orthorhombic CaAgRb2Cl5 in Cmc21
functional: r2SCAN+rVV10 shifted to the HSE06 gap
long-wavelength index of refraction: 1.68
high-frequency relative permittivity: 2.84
refractive index at 589 nm: 1.71
static electronic birefringence: 0.007
birefringence Δn at 589 nm: 0.007
Abbe number Vd: 44

orthorhombic RhPrCa2 in Cmcm
functional: r2SCAN, for the best-conducting or the mean polarisation
remark: above a zero of ε1 at 0.23 eV that is too damped to count
first plasmon energy Ep (best-conducting or mean polarisation): 9.24 eV

hexagonal Sn5Ba in P6/mmm
functional: r²SCAN
11 component of the elastic stiffness tensor in Voigt notation: 65.6 GPa
12 component of the elastic stiffness tensor in Voigt notation: 51.6 GPa
13 component of the elastic stiffness tensor in Voigt notation: 16.0 GPa
33 component of the elastic stiffness tensor in Voigt notation: 61.4 GPa
44 component of the elastic stiffness tensor in Voigt notation: 19.7 GPa

orthorhombic Nb3Ag2TeS6 in Amm2
functional: r²SCAN
lightness in the CIE L*a*b* color space: 68
CIE a*: 2
b*: -5
C*: 5

monoclinic CuNi2Li6N3 in C2/m
functional: r²SCAN
average volume per atom: 10.6 Å³ per atom

orthorhombic WTa5 in Cmmm
functional: rev-vdW-DF2
N(E) within ~0.2 eV of EF: 1.137 states/eV per atom

tetragonal NiZrTi2 in P4/mmm
functional: mBEEF
N(E) within ~0.2 eV of EF: 0.934 states/eV per atom
average band velocity magnitude at EF: 2.863 10⁵ m/s

monoclinic ZrAg3F7 in Cm
functional: r2SCAN shifted to the HSE06 gap
long-wavelength index of refraction: 1.69
high-frequency relative permittivity: 2.84
refractive index at 589 nm: 1.71
static electronic birefringence: 0.051
birefringence Δn at 589 nm: 0.061
Abbe number Vd: 34

rhombohedral SrHf4As6O24 in R-3
functional: r²SCAN
root-mean-square displacement of oxygen along the c axis at 298 K: 0.130 Å
root-mean-square displacement of oxygen perpendicular to the c axis at 298 K: 0.123 Å

K3Tl3CrBr8 in C2/m
functional: r2SCAN+U+rVV10
magnetisation μ0M: 0.085 T

MgZnTe2 in Pmn21, holes
functional: r2SCAN with spin–orbit coupling
Seebeck coefficient at 900 K and a carrier concentration of 1e+18 cm⁻³: 651 μV/K
Seebeck coefficient at 900 K and a carrier concentration of 1e+19 cm⁻³: 453 μV/K
Seebeck coefficient at 900 K and a carrier concentration of 1e+20 cm⁻³: 260 μV/K
Seebeck coefficient at 900 K and a carrier concentration of 1e+21 cm⁻³: 97 μV/K

orthorhombic Al5CuRh6 in Cmmm
functional: r²SCAN
shear modulus of elasticity: 112 GPa
Young's modulus of elasticity: 286 GPa
lateral contraction ratio ν: 0.28
density: 8.63 g/cm³
B: 215 GPa
universal elastic anisotropy (AU): 0.08

monoclinic NbZrTe4 in C2/m
functional: r2SCAN+rVV10
lightness in the CIE L*a*b* color space: 64
CIE a*: 1
b*: 2
C*: 3

tetragonal ZnScY in I4mm
functional: r²SCAN
imaginary dielectric function ε2 (interband only) at 3 eV: 10
imaginary dielectric function ε2 (interband only) at 5 eV: 5.1

tetragonal Pt4Pd3Cr in I4/mmm
functional: r²SCAN
number of electrons in occupied 3d states per Cr atom: 4.8
occupied Cr 3d band center relative to the Fermi level: -2.10 eV
number of electrons in occupied 4d states per Pd atom: 9.2
occupied Pd 4d band center relative to the Fermi level: -2.88 eV
number of electrons in occupied 5d states per Pt atom: 8.9
occupied Pt 5d band center relative to the Fermi level: -3.32 eV

LiVO2(TeO3) in P212121, V on Te's site
functional: HSE
remark: further charges may be stable
transition level ε(+1/−1) measured from the VBM: 2.33 eV
transition level ε(+1/−1) measured down from the CBM: 1.69 eV